DFT results

- Ba3CaAu2 (C2/m): DFT (r2SCAN) distance between the nearest calcium and gold atoms 3.05 Å, distance between the nearest barium and gold atoms 3.28 Å
- In1 La2 Ni2 Pd5 (No. 127): DFT (r2SCAN) distance between the nearest nickel and palladium atoms 2.60 Å, distance between the nearest lanthanum and nickel atoms 2.67 Å, distance between the nearest palladium and indium atoms 2.89 Å
- N1 S1 Zr6 (No. 155): DFT (r2SCAN) distance between the nearest zirconium and nitrogen atoms 2.25 Å, distance between the nearest zirconium and sulfur atoms 2.47 Å
- YPt7P2 (I4/mmm): DFT (r2SCAN) distance between the nearest platinum and phosphorus atoms 2.41 Å, distance between the nearest yttrium and platinum atoms 2.83 Å
- Rb2SnTe3 (P-1): r2SCAN+rVV10 distance between the nearest tin and tellurium atoms 2.70 Å, distance between the nearest rubidium and tellurium atoms 3.66 Å
- Ba5 Zn3 (No. 123): r2SCAN+rVV10 distance between the nearest barium and zinc atoms 3.44 Å
- orthorhombic BaGe2: DFT (r2SCAN) nearest-neighbour spacing d(Ge–Ge) 2.53 Å, distance between the nearest barium and germanium atoms 3.41 Å
- F12 Ni3 Rb4 Tl1 (No. 229): r2SCAN+U distance between the nearest nickel and fluorine atoms 1.92 Å, distance between the nearest thallium and fluorine atoms 2.31 Å, distance between the nearest rubidium and fluorine atoms 2.99 Å
- Mn1 S3 V1 (No. 11): DFT (r2SCAN) distance between the nearest vanadium and sulfur atoms 2.28 Å, distance between the nearest manganese and sulfur atoms 2.34 Å
- Al1 Au2 Ca1 Ga1 (No. 119): DFT (r2SCAN) distance between the nearest gold and aluminum atoms 2.58 Å, distance between the nearest gold and gallium atoms 2.58 Å, distance between the nearest calcium and gold atoms 3.27 Å
- Ag3 Np1 S8 Sc3 (No. 166): DFT (r2SCAN) distance between the nearest scandium and sulfur atoms 2.60 Å, distance between the nearest neptunium and sulfur atoms 2.69 Å, distance between the nearest silver and sulfur atoms 2.77 Å
- BaAg4Ge2 (Cmmm): DFT (r2SCAN) nearest-neighbour spacing d(Ge–Ge) 2.59 Å, distance between the nearest silver and germanium atoms 2.67 Å, distance between the nearest barium and germanium atoms 3.51 Å
- ScMn3C (Pm-3m): DFT (r2SCAN) distance between the nearest manganese and carbon atoms 2.02 Å, distance between the nearest scandium and manganese atoms 2.86 Å
- Ag4 Al9 La11 (No. 65): DFT (r2SCAN) nearest-neighbour spacing d(Al–Al) 2.89 Å, distance between the nearest silver and aluminum atoms 2.96 Å, distance between the nearest lanthanum and silver atoms 3.07 Å, nearest-neighbour spacing d(La–La) 3.18 Å, distance between the nearest lanthanum and aluminum atoms 3.28 Å
- H1 Se1 Tb1 (No. 187): DFT (r2SCAN) distance between the nearest terbium and hydrogen atoms 2.22 Å, distance between the nearest terbium and selenium atoms 2.96 Å
- Fe1 Ir1 Mg1 O6 (No. 163): r2SCAN+U distance between the nearest iridium and oxygen atoms 1.90 Å, distance between the nearest iron and oxygen atoms 2.02 Å, distance between the nearest magnesium and oxygen atoms 2.03 Å
- Ba4 Nb2 O9 (No. 164): DFT (r2SCAN) distance between the nearest niobium and oxygen atoms 1.88 Å, distance between the nearest barium and oxygen atoms 2.60 Å
- Ni(C2H8N2)(C2O4) (No. 12): r2SCAN+rVV10 distance between the nearest nitrogen and hydrogen atoms 1.02 Å, distance between the nearest hydrogen and carbon atoms 1.09 Å, distance between the nearest carbon and oxygen atoms 1.26 Å, distance between the nearest nickel and oxygen atoms 2.07 Å
- InSb2Se4Br (C2/m): r2SCAN+rVV10 distance between the nearest antimony and selenium atoms 2.62 Å, distance between the nearest indium and selenium atoms 2.66 Å, distance between the nearest indium and bromine atoms 2.85 Å
- Bi1 S6 Y3 (No. 148): r2SCAN+rVV10 distance between the nearest yttrium and sulfur atoms 2.70 Å, distance between the nearest bismuth and sulfur atoms 2.74 Å
- C6H5Cl2N (No. 14): r2SCAN+rVV10 distance between the nearest hydrogen and nitrogen atoms 1.01 Å, distance between the nearest carbon and hydrogen atoms 1.08 Å, nearest-neighbour spacing d(C–C) 1.38 Å, distance between the nearest carbon and nitrogen atoms 1.38 Å, distance between the nearest carbon and chlorine atoms 1.74 Å
- Cl6 Cr1 Sc1 (No. 5): r2SCAN+U+rVV10 distance between the nearest chromium and chlorine atoms 2.36 Å, distance between the nearest scandium and chlorine atoms 2.48 Å
- B1 Si1 Y1 (No. 187): DFT (r2SCAN) distance between the nearest silicon and boron atoms 2.05 Å, distance between the nearest yttrium and silicon atoms 2.91 Å
- Pt1 Rh1 V1 Zn1 (No. 99): DFT (r2SCAN) distance between the nearest vanadium and rhodium atoms 2.57 Å, distance between the nearest rhodium and zinc atoms 2.65 Å, distance between the nearest platinum and zinc atoms 2.69 Å
- Mg2 Rb3 S6 U1 (No. 12): r2SCAN+rVV10 distance between the nearest uranium and sulfur atoms 2.64 Å, distance between the nearest magnesium and sulfur atoms 2.66 Å, distance between the nearest rubidium and sulfur atoms 3.26 Å
- Ba4 Mg2 Sr3 (No. 12): DFT (r2SCAN) distance between the nearest barium and magnesium atoms 3.70 Å, distance between the nearest strontium and magnesium atoms 3.81 Å, distance between the nearest barium and strontium atoms 3.96 Å
- Se6 Sr1 Y5 (No. 12): r2SCAN+rVV10 distance between the nearest yttrium and selenium atoms 2.85 Å, distance between the nearest strontium and selenium atoms 2.96 Å
- Al3 Ca10 O50 Si10 Ta3 Ti4 (No. 2): DFT (r2SCAN) distance between the nearest silicon and oxygen atoms 1.62 Å, distance between the nearest aluminum and oxygen atoms 1.82 Å, distance between the nearest titanium and oxygen atoms 1.85 Å, distance between the nearest tantalum and oxygen atoms 1.90 Å, distance between the nearest calcium and oxygen atoms 2.26 Å
- Mg6AgGa5 (Cmmm): DFT (r2SCAN) distance between the nearest magnesium and silver atoms 2.91 Å, distance between the nearest magnesium and gallium atoms 2.91 Å
- Cu1 Rh1 Zn2 (No. 225): DFT (r2SCAN) distance between the nearest copper and zinc atoms 2.56 Å, distance between the nearest rhodium and zinc atoms 2.56 Å
- NbV2O7 (Pa-3): DFT (r2SCAN) distance between the nearest vanadium and oxygen atoms 1.71 Å, distance between the nearest niobium and oxygen atoms 1.98 Å
- As2 Ba2 Pd3 (No. 14): r2SCAN+rVV10 distance between the nearest palladium and arsenic atoms 2.41 Å, distance between the nearest barium and palladium atoms 3.11 Å